When Ca2PdSn3 [Cm, #8] is calculated with PBEsol, the unit cell volume (Z = 2) is 296.6 Å³.

We ran PBEsol on Yb2Ti2O7 [Fd-3m, #227] and found that its unit cell volume is 998.8 Å³ and its number of atoms in the cell is 88.

We ran r2SCAN on Th2Co2In [P4/mbm, #127] and found that its unit cell volume (10 atoms) is 207.6 Å³.

We ran OFR2 on HfTaGe [P4/nmm] and found that its unit cell volume (Z = 2) is 107.5 Å³.

When ScMoGe [I4/mmm, #139] is calculated with r2SCAN, the unit cell volume is 211.7 Å³ and the number of atoms in the cell is 12.

We ran revTPSS on ordered AlAs0.5Sb0.5 [R3m, #160] and found that its unit cell volume (hexagonal axes) is 313.8 Å³, its number of atoms in the cell is 12 and its volume per atom is 26.15 Å³.

We ran LDA on HgSc4As4Se [R3m, #160] and found that its unit cell volume (hexagonal axes) is 810.4 Å³, its number of atoms in the cell is 30 and its volume per atom is 27.01 Å³.

When ZrWO5 [I4mm] is calculated with PBE, the unit cell volume is 279.0 Å³ and the number of atoms in the cell is 14.

When Cu2BiAlSe4 [I-42m, #121] is calculated with PBEsol, the unit cell volume is 384.2 Å³, the number of atoms in the cell is 16 and the volume per atom is 24.01 Å³.

When Sr2ThF8 [I4/mmm] is calculated with PBE0, the unit cell volume (Z = 2) is 391.4 Å³.

We ran r2SCAN on ErAuAl4Ge2 [R-3m, #166] and found that its unit cell volume (hexagonal axes) is 468.7 Å³ and its number of formula units Z is 3.

When In2GaBP4 [Amm2, #38] is calculated with HSE06, the unit cell volume (32 atoms) is 647.2 Å³.